DFT results

| formula | space group | case | functional | remark | result |
|---|---|---|---|---|---|
| Cu2HgBrCl2I | P1 | -0.8% biaxial strain in the (001) plane | HSE06 hybrid DFT | without LO-TO splitting | top zone-centre optical mode 216 1/cm |
| Al3IrLa3Si2 | P-62m | - | r2SCAN meta-GGA | - | average volume per atom 22.1 Å^3/atom |
| IrTa3 | Pm-3n | - | MS2 | - | E_f -0.48 eV atom⁻¹ |
| (100)-oriented ScSr2GeSe5 surface | Cmc21 | terminated by a half-occupied layer of ScSr2GeSe5 over ScSr2GeSe5 | r2SCAN+rVV10 | - | outward relaxation of surface Sr atoms relative to the slab center -0.42 Å; outward relaxation of surface Sc atoms relative to the slab center -0.70 Å; outward relaxation of surface Ge atoms relative to the slab center 0.27 Å |
| CuZn on β-Ga2O3(010) | - | - | r2SCAN meta-GGA | - | interface energy 1.59 J m-2 |
| Na2ZrF6 | P-62m | - | DFT (PBEsol) | - | E_f -3.35 eV atom⁻¹ |
| P6/mmm NbAu2(11-20) on Fm-3m MgSe(100) | - | - | r2SCAN+rVV10 | this method failed a lab check: work of separation | interfacial work of separation 1.34 J m-2 |
| InMgYS4 | Imma | zinc replacing indium | r2SCAN with HSE06 band edges | - | 0–0 transition energy for electron capture starting from charge state 0 1.17 eV; relaxation energy for electron capture in charge state 0 0.72 eV; ⟨ħω⟩ (e⁻ capture, initial q = 0) 25 meV; lower-bound Huang-Rhys factor for capture of an electron by the defect with charge 0 28.7; classical barrier for electron capture by multiphonon emission at a center of charge 0 0.07 eV |